Computed values

Crystal  Space group  Theory  Conventional cell volume (24 atoms) [Å³]  Volume per atom [Å³]
B₂O₂NH  No. 9  hybrid DFT (HSE06)  147.6  6.150